Calculated properties

1. SrRhZn2Ga [P4/mmm]: DFT-r2SCAN energy above the hull (EAH) 81 meV per atom, cohesive energy per atom 3.04 eV atom⁻¹, electronic density of states at the Fermi level N(EF) 0.36 per eV per atom, bare electronic specific heat coefficient γ 4.30 mJ/(mol K²), D_calc 5.92 g/cm3
2. BaCa3Mg2 [P4/mmm]: DFT-r2SCAN energy above the hull (EAH) 33 meV per atom, cohesive energy per atom 1.98 eV atom⁻¹, electronic density of states at the Fermi level N(EF) 0.88 per eV per atom, bare electronic specific heat coefficient γ 12.42 mJ/(mol K²), D_calc 2.19 g/cm3
3. Mg12In3Al [P4/mmm]: DFT-r2SCAN energy above the hull (EAH) 6 meV per atom, cohesive energy per atom 2.04 eV atom⁻¹, electronic density of states at the Fermi level N(EF) 0.37 per eV per atom, bare electronic specific heat coefficient γ 14.1 mJ/(mol K²), D_calc 3.15 g/cm3
4. Hf2Mn4Al3C3 [C2/c]: DFT-r2SCAN energy above the hull (EAH) 104 meV per atom, cohesive energy per atom 5.37 eV atom⁻¹, electronic density of states at the Fermi level N(EF) 0.39 per eV per atom, bare electronic specific heat coefficient γ 11.2 mJ/(mol K²), D_calc 7.70 g/cm3, formation enthalpy with spin-orbit coupling -0.433 eV atom⁻¹
5. Zr3Ga [Pm-3n]: DFT-r2SCAN energy above the hull (EAH) 73 meV per atom, cohesive energy per atom 5.30 eV atom⁻¹, electronic density of states at the Fermi level N(EF) 0.99 per eV per atom, bare electronic specific heat coefficient γ 9.28 mJ/(mol K²), D_calc 6.85 g/cm3
6. Sr2Cu5Si3 [Ibam]: DFT-r2SCAN energy above the hull (EAH) 74 meV per atom, cohesive energy per atom 3.96 eV atom⁻¹, electronic density of states at the Fermi level N(EF) 0.36 per eV per atom, bare electronic specific heat coefficient γ 8.6 mJ/(mol K²), D_calc 5.55 g/cm3
7. La2Cu4SnGe3 [P-4m2]: DFT-r2SCAN energy above the hull (EAH) 33 meV per atom, cohesive energy per atom 4.38 eV atom⁻¹, electronic density of states at the Fermi level N(EF) 0.36 per eV per atom, bare electronic specific heat coefficient γ 8.6 mJ/(mol K²), D_calc 7.63 g/cm3, formation enthalpy with spin-orbit coupling -0.543 eV atom⁻¹
8. Y2AgGa2 [C2/m]: DFT-r2SCAN energy above the hull (EAH) 25 meV per atom, cohesive energy per atom 3.98 eV atom⁻¹, electronic density of states at the Fermi level N(EF) 0.45 per eV per atom, bare electronic specific heat coefficient γ 5.30 mJ/(mol K²), D_calc 6.37 g/cm3